According to PET-OMAD-S (machine-learned potential), Mg3ZnO4 (space group Cm) has a bulk elastic modulus of 123 GPa.
At the DFT-PBEsol level, maldonite (Au2Bi) shows a bulk elastic modulus of 123 GPa.
According to DFT-PBEsol, LiZn (space group Pmma) has a bulk elastic modulus of 43 GPa.
At the r2SCAN+rVV10 level, Ba2AuN (space group R-3m) shows a bulk elastic modulus of 43 GPa.
At the DFT-r2SCAN level, TaCrReB6 (space group P3m1) (NM calculation) shows a bulk elastic modulus of 312 GPa.
According to DFT-r2SCAN, ZrVP (space group Pnma) has a bulk elastic modulus of 186 GPa.
According to DFT-PBEsol, AlB2-type TiB2 (space group P6/mmm) has a bulk elastic modulus of 265 GPa. In experiments on it, the bulk modulus is 244 GPa.
According to DFT (LDA), body-centered cubic sodium (P = 2 GPa) has a bulk elastic modulus of 17 GPa. Experiment gives Na (Im-3m) at ambient pressure a bulk modulus of 6.8 GPa (300 K).